First-principles data

| Crystal | Space group | Method | Remark | Result |
|---|---|---|---|---|
| Hf3AlC2 MAX phase | P6_3/mmc, #194 | r²SCAN+rVV10 | - | unit-cell volume 181.7 Å³; number of atoms in the cell 12; volume per atom 15.14 Å³ |
| MgV4O9 | P4/n, #85 | r²SCAN+U | - | unit cell volume (28 atoms) 321.4 Å³ |
| Hf2BTe MAX phase | - | r²SCAN | - | unit-cell volume 149.6 Å³; number of atoms in the cell 8 |
| LiLuS2 | P-3m1, #164 | HSE | - | cell volume V 79.15 Å³; number of atoms in the cell 4 |
| TiGe3O8 | P2/m, #10 | r²SCAN | - | conventional cell volume (Z = 1) 115.1 Å³ |
| TlAlPAs | P3m1, #156 | r²SCAN | - | unit cell volume 200.4 Å³; number of atoms in the cell 8 |
| Sc2GaN3 | P3m1, #156 | r²SCAN+SOC | - | unit cell volume 80.59 Å³; number of formula units Z 1; volume per atom 13.43 Å³ |
| K2MnCl6 (potassium hexachloromanganate(IV)) | Fm-3m, #225 | GGA-PBE | - | unit-cell volume (Z = 4) 972.0 Å³ |
| WNbAlC | P-6m2 | GGA-PBE | - | unit cell volume 111.5 Å³; number of formula units Z 2 |
| SrAg2Sn2 | I4/mmm, #139 | r²SCAN | - | volume of the conventional unit cell (10 atoms) 256.7 Å³; volume per atom 25.67 Å³ |
| MgCuP | F-43m, #216 | HSE | - | cell volume (Z = 4) 198.1 Å³; volume per atom 16.51 Å³ |
| TiIrCu4 | F-43m, #216 | r²SCAN+rVV10+SOC | - | unit cell volume (Z = 4) 295.5 Å³ |
| Ta3NbMn4Co8Sb8 | R3m | r²SCAN | - | volume of the conventional unit cell (hexagonal axes) 1230 Å³; number of formula units Z 3 |
| Pb4P2IBr | P2/m, #10 | HSE | - | unit cell volume (8 atoms) 246.1 Å³ |
| MnNiAl | P6_3/mmc, #194 | r²SCAN | - | cell volume (6 atoms) 77.64 Å³; volume per atom 12.94 Å³ |
| ScPd2Zn | Fm-3m, #225 | r²SCAN | - | cell volume V (Z = 4) 252.0 Å³ |
| GaP (gallium monophosphide) | P-6m2, #187 | GGA-PBEsol | - | unit cell volume (2 atoms) 34.04 Å³; volume per atom 17.02 Å³ |
| SrHg2Sn2 | I4/mmm, #139 | r²SCAN | - | unit cell volume 284.9 Å³; number of formula units Z 2; volume per atom 28.49 Å³ |
| LiNiRh2 | Imm2, #44 | r²SCAN | - | unit cell volume (8 atoms) 100.1 Å³; volume per atom 12.51 Å³ |
| cubic Laves phase NbCr2 | - | vdW-DF3-opt1 | - | volume of the unit cell 325.9 Å³; number of atoms in the cell 24; volume per atom 13.58 Å³ |
| LiTlBr4 | C2/m | HSE06+D3(BJ) | - | cell volume V (Z = 2) 322.9 Å³ |
| InNbO4 (indium orthoniobate) | P2_1/c, #14 | r²SCAN | - | volume of the unit cell 147.9 Å³; number of formula units Z 2; volume per atom 12.33 Å³ |
| UIr2Si2 | P4/nmm | PET-OMat-S (machine-learned potential) | not the ground state | cell volume V 166.5 Å³; number of formula units Z 2 |
| La3YO6 | P3m1, #156 | MACE-MPA-0 (machine-learned potential) | - | conventional cell volume (Z = 1) 158.8 Å³ |